Computed values

r2SCAN gives Mo3Cr2MnB4 in Amm2 a rigidity modulus of 197 GPa, an E of 475 GPa, a Poisson ratio of 0.21, a density of 7.95 g/cm3, an incompressibility K of 271 GPa and a universal elastic anisotropy index of 0.09.